First-principles data

the interface of ZnSe with Cd0.125Mg0.875S, pseudomorphic on GaAs(001) was studied in HSE06 + SOC, where its electron barrier from the first layer into the second equals 0.323 eV, its hole barrier from the first layer into the second equals 1.409 eV, its calculated first layer's gap equals 2.318 eV and its calculated second layer's gap equals 4.050 eV.

Within r2SCAN, MgTi2S4 (space group C2/m) is found to have an elastic constant (C11) of 122 GPa, an elastic constant (C12) of 34.5 GPa, an elastic constant (C13) of 47.5 GPa, an elastic constant (C22) of 154 GPa, an elastic constant (C23) of 41.9 GPa and an elastic constant (C33) of 138 GPa.

a (001)-oriented orthorhombic CaRuO4 surface (space group Pbcn) (top layer O, then O and CaRu) was studied in r2SCAN, where its filled surface states above valence top equals 0.27 eV and its tensile surface stress averaged over directions equals 1.9 N/m.

Within r2SCAN, K3Ta3O6(BO3)2 (space group P-62m) is found to have a bulk modulus of 166 GPa.

Within HSE06, the Si_Hf-Ta_Hf associate in ordered Hf0.5Zr0.5O2 (space group Pc) (atomically ordered alloy) (remark: some electrons of Si_Hf–Ta_Hf(-4) may be the host's own; Si_Hf–Ta_Hf(-4) may not be converged; some electrons of Si_Hf(-2) may be the host's own; some electrons of Ta_Hf(-4) may be the host's own) is found to have a binding energy (positive if they attract) (Fermi level at the conduction band's bottom) of -0.83 eV.

Within r2SCAN, tetragonal In (space group I4/mmm) is found to have a root mean square Fermi speed of 1.69 ×10⁶ m/s, a coupling weighted logarithmic mean phonon energy of 5.0 meV, a coupling weighted root mean square phonon energy of 6.8 meV, a lambda times mean square phonon energy of 52 meV², a phonon energy below which half of lambda lies of 5.0 meV and a highest phonon energy of 14 meV.

orthorhombic VCu2 (space group Immm) was studied in r2SCAN, where its transverse speed of sound in a polycrystal equals 2.459 km/s and its elastic Debye temperature equals 361.1 K.

AlTi3N4 (space group Pm-3m) was studied in r2SCAN, where its strongest Raman line efficiency equals 0 ×10⁻⁹ per cm per sr and its total Raman efficiency equals 0 ×10⁻⁹ per cm per sr.

Within r²SCAN+rVV10, tetragonal LaCuOS(001) on sulvanite-type Cu3VSe4(100) is found to have a shortest distance across of 2.24 Å.

rhombohedral PbMg(CO3)2 (space group R-3) was studied in r2SCAN, where its electrons per atom (filled shells, Pb 6s) equals 2.0, its band centre from the valence band top (filled shells, Pb 6s) equals -5.21 eV, its electrons per atom (filled shells, Pb 6p) equals 0.8, its band centre from the valence band top (filled shells, Pb 6p) equals -3.77 eV, its electrons per atom (filled shells, C 2p) equals 1.4 and its band centre from the valence band top (filled shells, C 2p) equals -6.26 eV.

Within CHGNet 0.3.0 (machine-learned potential), trigonal Rb3ErV2O8 (space group P-3m1) (ε_biax = +2.4% in the (11-20) plane, all other strains zero) (remark: not the ground state) is found to have an energy relative to the unstrained cell of 5.688 meV/atom and a mean in-plane stress, positive in tension of 1.957 GPa.

Within SevenNet-l3i5+D3(BJ) (machine-learned potential), rhombohedral InScO3 (space group R3m) is found to have a bulk modulus of 151 GPa.

Within r2SCAN, monoclinic Zn3Al4 (space group C2/m) is found to have an interband ε2 (3 eV) of 7.0 and an interband ε2 (5 eV) of 1.4.

Within r²SCAN+D3(BJ), SrV2O6 (space group C2/m) (+2.4% biaxial strain in the (010) plane) is found to have a static dielectric constant of 18.8.

delafossite AgRhO2 was studied in r²SCAN + SOC (remark: The undoped crystal's own electrons and holes change the coefficient by 10 μV/K or more up to 10¹⁸ per cm³ at 600 K and up to 10¹⁹ at 900 K, and the second set's often at heavier doping and lower temperature too. Those values, of which some even have their sign reversed, hang on the gap, and on giving electrons and holes the same relaxation time. r2SCAN usually makes a gap too narrow. HSE06 gives these bands a gap of 2.12 eV), where its undoped carriers of each sign (600 K) equals 1.2e+17 per cm³ and its undoped carriers of each sign (900 K) equals 3.6e+18 per cm³.

Within r²SCAN+rVV10, triclinic C12H19N5O2 (space group P-1) is found to have a mean electron effective mass of 5.90 m_e.

rhombohedral Pb3Bi2Se2S4 (space group R-3m) was studied in r²SCAN+rVV10 shifted to the HSE06 gap, where its refractive index at 589 nm (across c) equals 4.98 and its refractive index at 589 nm (along c) equals 4.54.

Within r2SCAN, Ca3Zn4Ge4 (space group Immm) is found to have a field gradient Vzz (Zn) of -2.26 ×10²¹ V/m², a field gradient's asymmetry (Zn) of 0.90, a quadrupole coupling size (Zn) of 6.67 MHz and a highest NQR line (Zn) of 1.79 MHz.

Sc3LuO6 (space group P3m1) was studied in PBEsol, where its static dielectric constant equals 25.6.

Within TM, tetragonal ordered BeSe0.5Te0.5 (space group I-42d) is found to have a volume of 19.3 Å³/atom.

Within r2SCAN, cubic TaMnIrAl (space group F-43m) is found to have a mean Bader basin volume (Ta) of 12.6 Å³, a mean Bader basin volume (Mn) of 13.4 Å³, a mean Bader basin volume (Ir) of 24.7 Å³ and a mean Bader basin volume (Al) of 5.4 Å³.

Within r²SCAN+rVV10, monoclinic Ba3In2Sb4 (space group C2/c) is found to have a distance to the next valence band of 0.35 eV.

18R-SnSe2 (space group R-3m) was studied in rev-vdW-DF2, where its calculated band gap equals 0.31 eV. Experimentally, SnSe2 (CdI2 type, P-3m1) has a band gap of 0.97 eV (single crystal, 300 K, indirect, forbidden transitions, optical absorption edge).

Within PBEsol + SOC, hexagonal Ti4AuInN2 (space group P-6m2) is found to have a resistivity at 300 K (a) of 38 μΩ cm and a resistivity at 300 K (c) of 57 μΩ cm.